Computed values

Q: What does r²SCAN give for Hf3O3N2 in Cmcm?
A: The mass-specific isochoric heat capacity at 298 K is 0.245 J g⁻¹ K⁻¹.